crystal, symmetry, theory, result
marcasite-type RuAs2, Pnnm, PET-OMat-S (machine-learned potential), cell volume 103.1 Å³; number of atoms in the cell 6; volume per atom 17.19 Å³
Sr2ZrSnO6, Pmm2, PBEsol, cell volume (10 atoms) 137.9 Å³
InHF2, P4/mmm, PBEsol, cell volume (Z = 1) 66.49 Å³
BaIr6B2, P4/mmm, PBE, cell volume (Z = 1) 146.5 Å³; volume per atom 16.28 Å³
LiBe2BO4, Pnma, r2SCAN, cell volume 225.3 Å³; number of formula units Z 4
YC, Cmcm, optB88-vdW, cell volume (Z = 4) 128.4 Å³
HfNbCN, P3m1, PBE, cell volume (Z = 1) 46.03 Å³; volume per atom 11.51 Å³
Cs3ScBr6, Fm-3m, PET-OMAD-S (machine-learned potential), cell volume 1671 Å³; number of atoms in the cell 40
GaB2P3, Imm2, r2SCAN, cell volume 169.6 Å³; number of atoms in the cell 12; volume per atom 14.13 Å³
Sn2MgO3, Cmme, rev-vdW-DF2, cell volume 433.8 Å³; number of formula units Z 4
MgGa2SnO6, R3, PBEsol, cell volume (hexagonal axes) 314.0 Å³; number of atoms in the cell 30
K5Cu2Cd4W4Te8Cl15, R3, r²SCAN+rVV10, "cell volume (hexagonal axes, Z = 3) 2942 Å³; volume per atom 25.81 Å³"
La2TiAu4O2, Pnma, r2SCAN, cell volume 709.6 Å³; number of atoms in the cell 36
boron thiophosphate, I-4, r²SCAN+rVV10, cell volume 224.5 Å³; number of atoms in the cell 12
Ca2AlNbO6, Fm-3m, r2SCAN, cell volume (40 atoms) 451.0 Å³; volume per atom 11.28 Å³
Cd4Bi2O, I4/mmm, MACE-MPA-0 (machine-learned potential), cell volume 338.2 Å³; number of formula units Z 2
wurtzite gallium phosphide, P63mc, HSE06, cell volume 81.31 Å³; number of atoms in the cell 4
C15 LaNi2, -, AM05, cell volume (24 atoms) 377.7 Å³; volume per atom 15.74 Å³
Cr2CuAgSbS6, C2, HSE06, cell volume 487.0 Å³; number of atoms in the cell 22; volume per atom 22.14 Å³
Cs2RbAg, P21/m, r2SCAN, cell volume 586.6 Å³; number of atoms in the cell 8
monoclinic double perovskite strontium yttrium niobate, -, RPBE, cell volume 294.8 Å³; number of atoms in the cell 20
Mg2Sc2AlGaO8, Pm, LDA, cell volume (14 atoms) 149.8 Å³; volume per atom 10.70 Å³
Cs3RbBr3I, Amm2, PBEsol, cell volume 753.8 Å³; number of atoms in the cell 16
WCrGe2Si2, Amm2, SevenNet-0 (machine-learned potential), cell volume (Z = 2) 166.0 Å³
dichromium pentoxide, Pmmn, r²SCAN+rVV10, cell volume (Z = 2) 175.8 Å³
diamond (carbon), -, r2SCAN, cell volume 45.12 Å³; number of atoms in the cell 8
CdSbAs, I212121, r²SCAN+rVV10, cell volume 331.6 Å³; number of formula units Z 4
GeSi4, I41/a, r2SCAN, cell volume 412.2 Å³; number of formula units Z 4
AlB2-type lutetium diboride, -, PET-OMAD-S (machine-learned potential), cell volume (Z = 1) 32.77 Å³
Ti3Mo2Ni, P4/mmm, HSE06, cell volume 89.19 Å³; number of formula units Z 1
diamond-cubic germanium, Fd-3m, r2SCAN, cell volume (8 atoms) 183.2 Å³
Ag5Se3, C2/m, r2SCAN, cell volume (Z = 4) 717.4 Å³